Q: What does r2SCAN give for Zr5TaSi4 (P4/m)?
A: The vibrational entropy at 50 K is 13 J/(mol K), the vibrational entropy at 100 K is 65 J/(mol K), the vibrational entropy at 200 K is 176 J/(mol K), the vibrational entropy at 298 K is 260 J/(mol K), the vibrational entropy at 600 K is 424 J/(mol K) and the vibrational entropy at 1000 K is 549 J/(mol K).